Computed values

According to GGA-PBEsol, Ga₄AlBN₄Sb₂ (space group Cm) has a cell volume per atom of 14 Å³ per atom.